DFT results

1. Sc$_4$C$_3$ (space group I-43d), Sc self-interstitial: r2SCAN with HSE06 band edges (remark: further charges may be stable) free-to-bound emission linewidth at 300 K (electron capture in charge state +2) 0.23 eV
2. Ga7Se10 (space group R32), N on Se's site, site 18f at 0.06 0.86 0.13: r2SCAN+rVV10 with HSE06 band edges free-to-bound emission linewidth at 300 K (electron capture in charge state 0) 0.51 eV
3. ordered In$_{0.25}$Al$_{0.75}$N (space group Cm), Al vacancy defect, 2a site at (0.75, 0, 0.09): r2SCAN with HSE06 band edges (remark: further charges may be stable) free-to-bound emission linewidth at 300 K (electron capture in charge state 0) 0.46 eV
4. caesium hexafluoroantimonate (CsSbF$_6$) (space group R-3), O at the F position: r2SCAN with HSE06 band edges PL FWHM (300 K, hole capture, initial charge -1) 0.77 eV
5. LiSi$_2$N$_3$ (space group Cmc2$_1$), Li vacancy defect: r2SCAN with HSE06 band edges (remark: further charges may be stable) free-to-bound emission linewidth at 300 K (electron capture in charge state 0) 0.70 eV